Ni2Al5 (space group R-3m)
functional: EAM (force field)
conventional cell volume (hexagonal axes): 290.6 Å³
number of formula units Z: 3

D022 TaNi3
functional: r2SCAN+rVV10
conventional cell volume (8 atoms): 95.12 Å³
volume per atom: 11.89 Å³

CoAlSi (space group P4/nmm)
functional: r²SCAN
conventional cell volume: 81.84 Å³
number of atoms in the cell: 6

sulfur (space group C2/c)
functional: r2SCAN+D3(BJ)
conventional cell volume (40 atoms): 1012 Å³